First-principles data

crystal, symmetry, functional, result
Cu3CoRh2O6, "P-3m1, #164", r2SCAN+U, unit cell volume (12 atoms) 133.1 Å³
LaInAlGe2, P3m1, r2SCAN meta-GGA, unit cell volume (5 atoms) 122.0 Å³; volume per atom 24.39 Å³
Mo2ZrTi2N5, C2/m, r2SCAN meta-GGA, conventional cell volume 206.8 Å³; number of atoms in the cell 20
Pb3HfNb2O9, "Cmmm, #65", r2SCAN meta-GGA, conventional cell volume (30 atoms) 407.2 Å³